pyrite FeS2 (space group Pa-3)
functional: rev-vdW-DF2
volume of the conventional unit cell (12 atoms): 156.4 Å³

MnFe2Al2O7 (space group Cc)
functional: PBE+U
unit-cell volume: 632.6 Å³
number of formula units Z: 4

PdAu₂Zn₈ (space group Imm2, no. 44)
functional: r²SCAN
volume of the unit cell (Z = 2): 334.2 Å³

In2Ga7 (space group P-31m)
functional: GGA-PBEsol
unit cell volume: 178.9 Å³
number of formula units Z: 1